Computed values

At the r²SCAN level, trigonal Ge2MgS2 (P-3m1, no. 164) shows a shear modulus of 39 GPa and a Young's modulus of 98 GPa.
At the r2SCAN+D4 level, trigonal As2Sb4Te3 (P-3m1, no. 164) shows a shear modulus of 23 GPa and a Young's modulus of 57 GPa.
According to r2SCAN+rVV10, SrAl2Se2S2 (Cccm) has a shear modulus of 24.7 GPa, a Young's modulus of 61.5 GPa, a Poisson ratio of 0.24, a density of 3.46 g/cm³, a hydrostatic bulk modulus of 38.3 GPa and a universal anisotropy index of 0.54.
At the r²SCAN level, hexagonal Pb3Zr5 (P63/mcm, no. 193) shows a shear modulus of 44 GPa and a Young's modulus of 117 GPa.
According to r²SCAN, MgH2 (Pbca) has a shear modulus of 38.4 GPa, a Young's modulus of 93.2 GPa, a Poisson ratio of 0.21, a density of 1.63 g/cm³, a hydrostatic bulk modulus of 53.7 GPa and a universal anisotropy index of 0.24. Experiment gives it a bulk modulus of 49.8 GPa (AuSn2 type). Experiment gives MgH2 (tetragonal, P42/mnm) a density of 1.45 g/cm³ (298 K).
According to r²SCAN, tetragonal As2CuGe (I-42d, no. 122) has a shear modulus of 19.7 GPa, a Young's modulus of 54.5 GPa, a Poisson ratio of 0.38, a density of 5.59 g/cm³, a hydrostatic bulk modulus of 76.3 GPa and a universal anisotropy index of 1.7.
According to r2SCAN+U, UVO5 (Pbcm) has a shear modulus of 68.7 GPa, a Young's modulus of 181 GPa, a Poisson ratio of 0.32, a density of 6.63 g/cm³, a hydrostatic bulk modulus of 162 GPa and a universal anisotropy index of 2.3. Experimentally, UVO5 (Pbcm) has a density of 6.71 g/cm³ (single crystal, X-ray diffraction).
According to r²SCAN, orthorhombic GaRhY (Pnma, no. 62) has a shear modulus of 29 GPa and a Young's modulus of 81 GPa.
At the r²SCAN level, trigonal HNaO9SSeSr2 (P3121, no. 152) shows a shear modulus of 27 GPa and a Young's modulus of 69 GPa.
At the r²SCAN level, orthorhombic Ga2S4Zn (Imma, no. 74) shows a shear modulus of 41 GPa and a Young's modulus of 106 GPa.
At the r2SCAN+U level, triclinic Cr2FeO6Ti (P1, no. 1) shows a shear modulus of 86.2 GPa, a Young's modulus of 228 GPa, a Poisson ratio of 0.32, a density of 4.98 g/cm³, a hydrostatic bulk modulus of 212 GPa and a universal anisotropy index of 0.19.
At the r²SCAN level, tetragonal P2Pd4Sr (P42/mnm, no. 136) shows a shear modulus of 42.7 GPa, a Young's modulus of 115 GPa, a Poisson ratio of 0.34, a density of 8.14 g/cm³, a hydrostatic bulk modulus of 122 GPa and a universal anisotropy index of 0.67.